Within r²SCAN, ZrNbAl6 [P4/mmm, No. 123] is found to have a cell volume of 132.7 Å³ and a number of formula units Z of 1. Within PBEsol, Ga2Al2GeO8 [C2/m] is found to have a volume of the unit cell of 268.5 Å³ and a number of atoms in the cell of 26. Within HSE06, YBiO4 [C2/c, No. 15] is found to have a unit cell volume (24 atoms) of 313.8 Å³. Within HSE06, Si4GeC3 [P-43m, No. 215] is found to have a unit cell volume (8 atoms) of 100.8 Å³ and a volume per atom of 12.61 Å³. Ca2NiPtGa [Cm, No. 8] was studied in PET-OMat-S (machine-learned potential), where its cell volume V equals 205.7 Å³ and its number of atoms in the cell equals 10. Within r²SCAN+rVV10, Y2O2ICl [P4mm, No. 99] is found to have a cell volume V (6 atoms) of 123.1 Å³. Within PBE, RuCoSnAl [P4mm, No. 99] is found to have a cell volume V of 57.69 Å³ and a number of atoms in the cell of 4. MoZrNbN2 [R3m] was studied in PET-OMat-S (machine-learned potential), where its volume of the conventional unit cell (hexagonal axes) equals 191.3 Å³, its number of atoms in the cell equals 15 and its volume per atom equals 12.75 Å³. Within HSE06, Sc2TeS [P63/mmc] is found to have a cell volume (8 atoms) of 165.8 Å³. Within r²SCAN, PtSnSe [Pca21] is found to have a unit cell volume (12 atoms) of 252.1 Å³. Ta5Pb [Cmmm, No. 65] was studied in r²SCAN, where its cell volume (12 atoms) equals 225.4 Å³. Within r²SCAN, Ti2Ru4SnSi [P4/mmm, No. 123] is found to have a volume of the unit cell of 114.1 Å³ and a number of atoms in the cell of 8. Within PET-OMAD-S (machine-learned potential), CuO [P42/mmc, No. 131] is found to have a unit cell volume of 42.69 Å³ and a number of atoms in the cell of 4. V2Se5 [P21/m, No. 11] was studied in rVV10, where its unit cell volume (14 atoms) equals 333.5 Å³. Within PET-OMat-S (machine-learned potential), V12W2SiGe [Fm-3, No. 202] is found to have a volume of the unit cell of 883.4 Å³, a number of formula units Z of 4 and a volume per atom of 13.80 Å³. SrAg3Ga2 [P6/mmm, No. 191] was studied in PBEsol, where its unit cell volume equals 121.4 Å³ and its number of atoms in the cell equals 6.